Computed values

| crystal | symmetry | method | result |
|---|---|---|---|
| Ba₃Sn₂(2 1 1) surface | P4/mbm, tetragonal | r2SCAN+rVV10 | work function 2.7 eV |
| Al₆PAs₂Sb₃ | Cm, monoclinic | GGA-PBEsol | formation enthalpy -0.3 eV/atom |